formula	space group	theory	result
Cd2Ni3Si	R-3m	DFT (PBEsol)	unit cell volume (hexagonal axes) 240.2 Å³; number of atoms in the cell 18
BiSbTe3	P2/m	PET-OMat-S+D3(BJ) (machine-learned potential)	cell volume (Z = 2) 329.9 Å³
Zn2SSe	Ima2	Stillinger-Weber (force field)	volume of the conventional unit cell 686.9 Å³; number of atoms in the cell 32; volume per atom 21.47 Å³
KNa2YCl6	R3	r²SCAN+rVV10	unit cell volume (hexagonal axes, Z = 3) 822.0 Å³
LuSc2N3	P-3m1	DFT (PBEsol)	conventional cell volume 70.69 Å³; number of atoms in the cell 6; volume per atom 11.78 Å³
Co2Rh3	Immm	r2SCAN meta-GGA	volume of the unit cell 128.2 Å³; number of atoms in the cell 10
Hf5ZrGa2O2	Amm2	HSE06 hybrid DFT	volume of the conventional unit cell 328.1 Å³; number of formula units Z 2
Cd3HgSe4	Pm	PET-OMat-S+D3(BJ) (machine-learned potential)	unit cell volume 231.5 Å³; number of formula units Z 1